## BaPt<sub>2</sub>Al<sub>5</sub> in Immm
r2SCAN meta-GGA results
energy above the convex hull: 0.0 meV/atom
E<sub>coh</sub>: 4.79 eV atom⁻¹
electronic density of states at the Fermi level N(E<sub>F</sub>): 0.27 per eV per atom
bare Sommerfeld coefficient: 5.20 mJ/(mol K²)
mass per unit volume: 6.88 g/cm³
formation enthalpy with spin-orbit coupling: -0.860 eV atom⁻¹

## Y<sub>2</sub>IrPtGa<sub>4</sub> in Amm2
r2SCAN meta-GGA results
energy above the convex hull: 14 meV/atom
E<sub>coh</sub>: 4.98 eV atom⁻¹
electronic density of states at the Fermi level N(E<sub>F</sub>): 0.47 per eV per atom
bare Sommerfeld coefficient: 8.88 mJ/(mol K²)
mass per unit volume: 9.57 g/cm³
formation enthalpy with spin-orbit coupling: -0.920 eV atom⁻¹

## ScIr2Ga in P4/mmm
r2SCAN meta-GGA results
energy above the convex hull: 11 meV/atom
E<sub>coh</sub>: 6.14 eV atom⁻¹
electronic density of states at the Fermi level N(E<sub>F</sub>): 0.17 per eV per atom
bare Sommerfeld coefficient: 1.60 mJ/(mol K²)
mass per unit volume: 13.79 g/cm³
formation enthalpy with spin-orbit coupling: -0.836 eV atom⁻¹

## NbPdSn in P6<sub>3</sub>/mmc
r2SCAN meta-GGA results
energy above the convex hull: 98 meV/atom
E<sub>coh</sub>: 4.89 eV atom⁻¹
electronic density of states at the Fermi level N(E<sub>F</sub>): 0.85 per eV per atom
bare Sommerfeld coefficient: 6.00 mJ/(mol K²)
mass per unit volume: 9.84 g/cm³
formation enthalpy with spin-orbit coupling: -0.289 eV atom⁻¹

## Ba<sub>4</sub>SrBi<sub>3</sub>O<sub>12</sub> in Im-3m
r2SCAN meta-GGA results
energy above the convex hull: 35 meV/atom
E<sub>coh</sub>: 4.66 eV atom⁻¹
electronic density of states at the Fermi level N(E<sub>F</sub>): 0.14 per eV per atom
bare Sommerfeld coefficient: 6.8 mJ/(mol K²)
mass per unit volume: 7.27 g/cm³
formation enthalpy with spin-orbit coupling: -2.045 eV atom⁻¹

## SrRh<sub>6</sub>As<sub>4</sub> in P-6m2
r2SCAN meta-GGA results
energy above the convex hull: 15 meV/atom
E<sub>coh</sub>: 4.85 eV atom⁻¹
electronic density of states at the Fermi level N(E<sub>F</sub>): 0.48 per eV per atom
bare Sommerfeld coefficient: 12.3 mJ/(mol K²)
mass per unit volume: 9.58 g/cm³

## Pt<sub>12</sub>AgIn<sub>3</sub> in P4/mmm
r2SCAN meta-GGA results
energy above the convex hull: 22 meV/atom
E<sub>coh</sub>: 5.20 eV atom⁻¹
electronic density of states at the Fermi level N(E<sub>F</sub>): 0.94 per eV per atom
bare Sommerfeld coefficient: 35.5 mJ/(mol K²)
mass per unit volume: 18.06 g/cm³
formation enthalpy with spin-orbit coupling: -0.285 eV atom⁻¹

## Y<sub>3</sub>Pd<sub>2</sub>Au in P4/mmm
r2SCAN meta-GGA results
energy above the convex hull: 43 meV/atom
E<sub>coh</sub>: 4.89 eV atom⁻¹
electronic density of states at the Fermi level N(E<sub>F</sub>): 0.61 per eV per atom
bare Sommerfeld coefficient: 8.70 mJ/(mol K²)
mass per unit volume: 8.52 g/cm³
formation enthalpy with spin-orbit coupling: -0.899 eV atom⁻¹

## Ni4PdCu in C2/m
r2SCAN meta-GGA results
energy above the convex hull: 91 meV/atom
E<sub>coh</sub>: 4.38 eV atom⁻¹
electronic density of states at the Fermi level N(E<sub>F</sub>): 1.20 per eV per atom
bare Sommerfeld coefficient: 16.92 mJ/(mol K²)
mass per unit volume: 9.75 g/cm³

## TlAgI<sub>3</sub> in P2<sub>1</sub>/m
r²SCAN+rVV10 results
energy above the convex hull: 86 meV/atom
E<sub>coh</sub>: 2.30 eV atom⁻¹
electronic density of states at the Fermi level N(E<sub>F</sub>): 0.41 per eV per atom
bare Sommerfeld coefficient: 4.85 mJ/(mol K²)
mass per unit volume: 6.47 g/cm³
formation enthalpy with spin-orbit coupling: -0.296 eV atom⁻¹

## Cr<sub>2</sub>NiIr<sub>9</sub> in P4/mmm
r2SCAN meta-GGA results
energy above the convex hull: 28 meV/atom
E<sub>coh</sub>: 6.46 eV atom⁻¹
electronic density of states at the Fermi level N(E<sub>F</sub>): 0.82 per eV per atom
bare Sommerfeld coefficient: 23.2 mJ/(mol K²)
mass per unit volume: 19.15 g/cm³
formation enthalpy with spin-orbit coupling: -0.153 eV atom⁻¹

## ScFe3 in R-3m
r2SCAN meta-GGA results
energy above the convex hull: 40 meV/atom
E<sub>coh</sub>: 4.59 eV atom⁻¹
electronic density of states at the Fermi level N(E<sub>F</sub>): 0.55 per eV per atom
bare Sommerfeld coefficient: 5.16 mJ/(mol K²)
mass per unit volume: 6.19 g/cm³

## Y<sub>9</sub>Pt<sub>13</sub> in C2/m
r2SCAN meta-GGA results
energy above the convex hull: 49 meV/atom
E<sub>coh</sub>: 6.27 eV atom⁻¹
electronic density of states at the Fermi level N(E<sub>F</sub>): 0.34 per eV per atom
bare Sommerfeld coefficient: 17.6 mJ/(mol K²)
mass per unit volume: 12.42 g/cm³
formation enthalpy with spin-orbit coupling: -1.182 eV atom⁻¹

## Sr<sub>2</sub>ZnOsO<sub>6</sub> in I4/m
r2SCAN meta-GGA results
energy above the convex hull: 0.0 meV/atom
E<sub>coh</sub>: 5.18 eV atom⁻¹
electronic density of states at the Fermi level N(E<sub>F</sub>): 0.42 per eV per atom
bare Sommerfeld coefficient: 9.9 mJ/(mol K²)
mass per unit volume: 7.09 g/cm³
formation enthalpy with spin-orbit coupling: -2.158 eV atom⁻¹

## LaAg<sub>3</sub>Al in I4mm
r2SCAN meta-GGA results
energy above the convex hull: 86 meV/atom
E<sub>coh</sub>: 3.46 eV atom⁻¹
electronic density of states at the Fermi level N(E<sub>F</sub>): 0.69 per eV per atom
bare Sommerfeld coefficient: 8.10 mJ/(mol K²)
mass per unit volume: 7.41 g/cm³

## CaY<sub>3</sub>Mg<sub>6</sub> in P2<sub>1</sub>/m
r2SCAN meta-GGA results
energy above the convex hull: 41 meV/atom
E<sub>coh</sub>: 2.55 eV atom⁻¹
electronic density of states at the Fermi level N(E<sub>F</sub>): 0.65 per eV per atom
bare Sommerfeld coefficient: 15.2 mJ/(mol K²)
mass per unit volume: 2.76 g/cm³

## Pd<sub>2</sub>HfAl in P6<sub>3</sub>/mmc
r2SCAN meta-GGA results
energy above the convex hull: 0.0 meV/atom
E<sub>coh</sub>: 5.38 eV atom⁻¹
electronic density of states at the Fermi level N(E<sub>F</sub>): 0.57 per eV per atom
bare Sommerfeld coefficient: 5.32 mJ/(mol K²)
mass per unit volume: 10.32 g/cm³
formation enthalpy with spin-orbit coupling: -0.842 eV atom⁻¹

## MnRh14Zn in Amm2
r2SCAN meta-GGA results
energy above the convex hull: 44 meV/atom
E<sub>coh</sub>: 5.13 eV atom⁻¹
electronic density of states at the Fermi level N(E<sub>F</sub>): 1.19 per eV per atom
bare Sommerfeld coefficient: 45.0 mJ/(mol K²)
mass per unit volume: 11.8 g/cm³

## BaPd<sub>2</sub>P<sub>4</sub> in I4/mmm
r2SCAN meta-GGA results
energy above the convex hull: 21 meV/atom
E<sub>coh</sub>: 4.16 eV atom⁻¹
electronic density of states at the Fermi level N(E<sub>F</sub>): 0.24 per eV per atom
bare Sommerfeld coefficient: 3.92 mJ/(mol K²)
mass per unit volume: 5.64 g/cm³

## HfPd9Bi2 in P4/mmm
r2SCAN meta-GGA results
energy above the convex hull: 20 meV/atom
E<sub>coh</sub>: 4.42 eV atom⁻¹
electronic density of states at the Fermi level N(E<sub>F</sub>): 0.63 per eV per atom
bare Sommerfeld coefficient: 17.9 mJ/(mol K²)
mass per unit volume: 12.81 g/cm³
formation enthalpy with spin-orbit coupling: -0.405 eV atom⁻¹

## Ta<sub>6</sub>CoGa<sub>2</sub> in P-62m
r2SCAN meta-GGA results
energy above the convex hull: 22 meV/atom
E<sub>coh</sub>: 6.71 eV atom⁻¹
electronic density of states at the Fermi level N(E<sub>F</sub>): 0.52 per eV per atom
bare Sommerfeld coefficient: 10.98 mJ/(mol K²)
mass per unit volume: 14.43 g/cm³
formation enthalpy with spin-orbit coupling: -0.260 eV atom⁻¹

## Tb3Tl5 in Cmcm
r2SCAN meta-GGA results
remark: 4f levels left out
energy above the convex hull: 0.0 meV/atom
electronic density of states at the Fermi level N(E<sub>F</sub>): 0.48 per eV per atom
bare Sommerfeld coefficient: 9.04 mJ/(mol K²)
mass per unit volume: 11.68 g/cm³
formation enthalpy with spin-orbit coupling: -0.473 eV atom⁻¹

## K<sub>2</sub>Pd<sub>2</sub>NpS<sub>4</sub> in C2/m
r2SCAN meta-GGA results
energy above the convex hull: 70 meV/atom
E<sub>coh</sub>: 4.14 eV atom⁻¹
electronic density of states at the Fermi level N(E<sub>F</sub>): 0.34 per eV per atom
bare Sommerfeld coefficient: 7.20 mJ/(mol K²)
mass per unit volume: 5.16 g/cm³
formation enthalpy with spin-orbit coupling: -1.231 eV atom⁻¹

## Zn<sub>2</sub>Sn in Cmcm
r2SCAN meta-GGA results
energy above the convex hull: 124 meV/atom
E<sub>coh</sub>: 1.94 eV atom⁻¹
electronic density of states at the Fermi level N(E<sub>F</sub>): 0.31 per eV per atom
bare Sommerfeld coefficient: 2.16 mJ/(mol K²)
mass per unit volume: 7.39 g/cm³
formation enthalpy with spin-orbit coupling: 0.126 eV atom⁻¹